With r2SCAN, we obtain for F<sub>6</sub>MoSr (No. 12) ((100) plane strained biaxially by -0.75%) (remark: doubtful: it relaxed to a cell whose proportions differ from the given one's by over 8%) a maximum site-projected spin moment of 1.244 μ_B, a strain energy per atom of 0.673 meV per atom and a mean in-plane stress (negative in compression) of -1.025 GPa.
With LDA+U, we obtain for C<sub>16</sub>H<sub>28</sub>CuN<sub>2</sub>O<sub>2</sub> (No. 15) a maximum site-projected spin moment of 0.588 μ_B.